DFT results

tetragonal Bi2OS2 in P4/nmm, no. 129, temperature: 300, carriers: holes, doping: 19 | phonons at Γ and the response to a field (r2SCAN+rVV10) | DC dielectric constant specified in the AMSET settings: 136.0 | effective energy of the polar optical phonons: 31 meV
orthorhombic Ti3Cu4Si4 in Immm, no. 71 | DFT-r2SCAN | plasma energy: 2.68 eV | vF,rms: 3.00 ×10⁵ m/s | interconnect figure of merit ρλ: 22.8 ×10⁻¹⁶ Ω m² | smallest intraband plasma frequency: 2.36 eV | maximum plasma frequency: 3.13 eV | figure of merit ρλ along the optimal transport axis: 16.9 ×10⁻¹⁶ Ω m²
tetragonal TaMoCrC in P4/nmm, no. 129 | DFT-r2SCAN | calculated density: 10.82 g cm⁻³ | energy relative to the most stable decomposition products: 25 meV atom⁻¹ | atomization energy per atom: 6.50 eV atom⁻¹ | DOS at the Fermi level: 0.26 per eV per atom
tetragonal ordered Cd0.75Zn0.25Te in I-42m, no. 121 | PBEsol, with HSE06's band energies | hole momentum relaxation time: 40 fs | hole mobility μh along the tetragonal, trigonal or hexagonal c axis: 130 cm²/Vs | hole mobility along the highest-mobility axis (full matrix elements): 140 cm²/Vs | abs(S) at nh = 10¹⁸ cm⁻³ (same model): 430 μV/K | hole density-of-states effective mass (HSE06 bands): 0.62 mₑ | electron mobility perpendicular to the c axis in a tetragonal, trigonal or hexagonal crystal: 1500 cm²/Vs
hexagonal AgPb3SiSe4Br3(11-21) surface in P63, no. 173 | DFT-r2SCAN | γ_surf: 0.3 J/m²
Fe6CoNi in R-3m | DFT-r2SCAN | R(450 nm): 56 % | R(550 nm): 59 % | R(633 nm): 57 % | R(650 nm): 58 %
tetragonal ordered CuIn0.5Ga0.5Te2 in I-4, no. 82 | r2SCAN + SOC (remark: The undoped crystal's own electrons and holes change the coefficient by 10 μV/K or more up to 10¹⁸ per cm³ at 600 K and up to 10¹⁹ at 900 K, and the second set's often at heavier doping and lower temperature too. Those values, of which some even have their sign reversed, hang on the gap, and on giving electrons and holes the same relaxation time. r2SCAN usually makes a gap too narrow. HSE06 gives these bands a gap of 1.00 eV) | undoped Seebeck coefficient at room temperature in the density-of-states scattering model: -778 μV/K | undoped Seebeck coefficient at 600 K in the density-of-states scattering model: -386 μV/K | undoped Seebeck coefficient at 900 K in the density-of-states scattering model: -261 μV/K
rhombohedral Sc2GeI2 in R-3m, no. 166 | r2SCAN+rVV10 | net spin moment: 0.0 μB/atom
tetragonal CaNi2Ge2(0 0 1) surface in I4/mmm, no. 139, half a plane of Ca termination above Ge | DFT-r2SCAN | workfunction: 2.4 eV
F-43m SiC(111)A on F-43m GaN(111)B, fit 4 | r2SCAN+rVV10 | ideal work of separation: 7.09 J/m² | minimum atom–atom separation across the interface: 1.82 angstrom | interfacial dipole: 1.17 eV
rhombohedral Sr3(AsO4)2 in R-3m, no. 166 | DFT-r2SCAN | incompressibility: 92 GPa
monoclinic ZrCu5Al7 in C2, no. 5 | DFT-r2SCAN | near-Fermi-level density of states (DOS, window half-width ≈ 0.4 eV): 0.244 states/eV per atom